r²SCAN+rVV10 run on Sr3La3YTe8 (R-3m, rhombohedral) finished: shortest Y–Te bond length = 3.14 Å, shortest La–Te bond length = 3.23 Å, shortest Sr–Te bond length = 3.27 Å
r²SCAN+rVV10 run on Sr3AlP3 (Cmce, orthorhombic) finished: average Bader charge of Sr = 1.43 e, average Bader charge of Al = 2.08 e, average Bader charge of P = -2.13 e
r2SCAN run on Cd6SnS3Se4 (Cm, monoclinic) finished: mean atomic volume = 22 A^3/atom
r2SCAN run on NiPdGe (Pnma) (remark: the crystal is unstable) finished: exothermicity of reaction with solid S = 0.66 eV per S atom